Compound, Symmetry, Functional, Wavelength (dip in reflectance) [nm], Reflectance (dip in reflectance) [%]
Cs₃RbTl₂F₉, P3̄m1, r²SCAN, 500, 2
AuSnGeAs, R3m, r2SCAN+rVV10, 430, 38
Ag₃Ga₃Al₂, C2/m, r²SCAN, 600, 70
YPd₄CuSn₂, R3̄m, r²SCAN, 400, 38
Zr₈C₄ON₃, R3̄m, r²SCAN, 480, 17
ZrTiRh₂, Cmcm, r²SCAN, 520, 46
SrHf₂S₄, Cmcm, r²SCAN, 470, 21
HfZr₃C₂Se₂, P3m1, r²SCAN, 390, 30
Sc₆Pt₅Ge, P2/m, r²SCAN, 440, 28
InTe, P6₃/mmc, r2SCAN+rVV10, 670, 33
Mg₂Pd₃Si₂, R3m, r²SCAN, 440, 19
Zr2Rh2Al, Immm, r²SCAN, 490, 42